DFT results

crystal	symmetry	system	theory	result
monoclinic Ni3Fe2Mn	P2/m, monoclinic	-	MEAM (force field)	lowest zone-centre optic mode frequency (negative when imaginary) 59.84 1/cm
ZnTe	F-43m	+3% shear strain between [001] and [110]	GGA-PBEsol	lowest zone-centre optic mode frequency (negative when imaginary) 183.1 1/cm
tetragonal CuTaHf	P4/mmm, tetragonal	-	GGA-PBEsol	lowest zone-centre optic mode frequency (negative when imaginary) 67.67 1/cm
monoclinic BiAg3S4	C2/m, monoclinic	-	GGA-PBEsol	lowest zone-centre optic mode frequency (negative when imaginary) 36.34 1/cm
CoGaF6	R-3	-	r²SCAN	lowest zone-centre optic mode frequency (negative when imaginary) -839.2 1/cm
rhombohedral CdAs2PbO6	R3, rhombohedral	-	HSE	lowest zone-centre optic mode frequency (negative when imaginary) 29.45 1/cm
CuCdAlS3	Cm	-	HSE	lowest zone-centre optic mode frequency (negative when imaginary) 61.85 1/cm
cubic AgCu5	F-43m, cubic	-	MACE-MPA-0 (machine-learned potential)	lowest zone-centre optic mode frequency (negative when imaginary) 37.21 1/cm
YScO4	Cm	at 9 GPa	HSE	lowest zone-centre optic mode frequency (negative when imaginary) 175.4 1/cm
tetragonal CuNa4KO2Se	P4/mmm, tetragonal	-3% uniaxial strain along [001]	GGA-PBEsol	lowest zone-centre optic mode frequency (negative when imaginary) 69.56 1/cm; mean electronic dielectric constant ε∞ 3.643; isotropically averaged refractive index n(λ → ∞) 1.909; birefringence n∥ − n⊥ relative to the optic axis 0.038
rhombohedral CsIF2	R-3m, rhombohedral	-	GGA-PBEsol	lowest zone-centre optic mode frequency (negative when imaginary) 49.24 1/cm
RuGe2	C2/m	at 20 GPa	HSE03	lowest zone-centre optic mode frequency (negative when imaginary) 147.8 1/cm
tetragonal RuNb5	P4/mmm, tetragonal	-	GGA-PBEsol	lowest zone-centre optic mode frequency (negative when imaginary) 79.40 1/cm; ρph(300 K) in the ab plane 9.643 μΩ·cm; phonon-induced electrical resistivity in the c direction at 300 K 17.83 μΩ·cm; EPC constant λ 0.451; electron mean free path at 300 K 7.726 nm
damiaoite (In2Pt)	-	-	rVV10	lowest zone-centre optic mode frequency (negative when imaginary) 122.7 1/cm
monoclinic PbSbO2F	P21/m, monoclinic	-	r2SCAN+rVV10	lowest zone-centre optic mode frequency (negative when imaginary) 48.51 1/cm
trigonal ZrCu2P2	P-3m1, trigonal	-	HSE	lowest zone-centre optic mode frequency (negative when imaginary) 111.2 1/cm